We ran r²SCAN on Zr₂IrP [P2₁/m, #11] and found that its absorptive part ε2 of the interband dielectric function averaged from 800 to 2500 nm is 29. We ran r²SCAN+SOC on n-type carriers in AuGeAs [C2, #5] (remark: The undoped crystal's own electrons and holes change the coefficient by 10 μV/K or more up to 10¹⁹ per cm³ at 600 K and up to 10²⁰ at 900 K, and the second set's often at heavier doping and lower temperature too. Those values hang on the gap, and on giving electrons and holes the same relaxation time. r2SCAN usually makes a gap too narrow. HSE06 gives these bands a gap of 0.46 eV) and found that its absolute Seebeck coefficient S(T = 600 K) at doping level N = 1e+18 cm⁻³ is -98 μV/K, its absolute Seebeck coefficient S(T = 600 K) at doping level N = 1e+19 cm⁻³ is -306 μV/K, its absolute Seebeck coefficient S(T = 600 K) at doping level N = 1e+20 cm⁻³ is -192 μV/K and its absolute Seebeck coefficient S(T = 600 K) at doping level N = 1e+21 cm⁻³ is -86 μV/K. When Sr₂ZrOsO₆ [C2/m, #12] is calculated with r²SCAN, the calculated band gap Eg is 0.00 eV. When hole carriers in KAuO₂ [Pmmm, #47] is calculated with r²SCAN+SOC, the absolute Seebeck coefficient S(T = 900 K) at doping level N = 1e+18 cm⁻³ is 819 μV/K, the absolute Seebeck coefficient S(T = 900 K) at doping level N = 1e+19 cm⁻³ is 623 μV/K, the absolute Seebeck coefficient S(T = 900 K) at doping level N = 1e+20 cm⁻³ is 426 μV/K and the absolute Seebeck coefficient S(T = 900 K) at doping level N = 1e+21 cm⁻³ is 242 μV/K. When a Mo atom occupying a Ti lattice site (Mo_Ti) (site 1 of 3) in Ti₅Co₃ [P4/mmm, #123] (1 in 20) is calculated with r²SCAN, the average DOS within approximately ±0.4 eV of the Fermi level is 0.766 states/eV per atom, the spin polarization around the Fermi energy is 17.13 %, the total spin moment per cell is 10.38 μ_B and the maximum site-projected spin moment is 1.446 μ_B. When SrPdSb₂ [Cmcm, #63] is calculated with r²SCAN+rVV10, the electric field gradient (EFG) Vzz at strontium nuclei is -0.92 ×10²¹ V/m², the ηQ(Sr) is 0.29, the abs(CQ) for Sr is 6.79 MHz, the highest Sr NQR frequency is 1.12 MHz, the electric field gradient (EFG) Vzz at palladium nuclei is 2.93 ×10²¹ V/m² and the ηQ(Pd) is 0.22. When Mn6O7F5 [Amm2] is calculated with HSE, the calculated Eg^dir is 2.46 eV. We ran r²SCAN on Y₂Sc₂C [P-3m1, #164] and found that its electric field gradient (EFG) Vzz at carbon nuclei is 0.49 ×10²¹ V/m² and its ηQ(C) is 0.00. We ran r²SCAN on the 99Ru Mössbauer parameters of ScZr₂Ru [Imm2, #44] and found that its Ru isomer shift relative to Ru metal is 0.07 mm/s, its e²qQ for Ru is -0.48 mm/s, its electric field gradient (EFG) Vzz at ruthenium nuclei is -6.19 ×10²¹ V/m² and its ηQ(Ru) is 0.62. When a neutral Ca vacancy in SrCaMgAs2 [Cmc21] (Ca-rich) is calculated with r²SCAN+rVV10, the unrelaxed formation energy E_f is 4.72 eV and the ΔM_tot is 0.0 μ_B. When an I atom occupying a S lattice site (I_S) (site 2 of 3) in NaScP₂S₆ [Fdd2, #43] (1 in 24) is calculated with SOGGA, the total spin moment per cell is 1 μ_B and the maximum site-projected spin moment is 0.194 μ_B. We ran r²SCAN on Y₃Au₂Zn₂Si₄ [Immm, #71] (remark: metallic, and in good metals electrons carry most of the heat) and found that its K/G is 1.80, its speed of longitudinal sound waves is 5.05 km/s, its transverse sound velocity is 2.85 km/s, its average sound velocity is 3.17 km/s, its Debye temperature θD is 353 K and its theoretical minimum κL is 0.84 W/mK.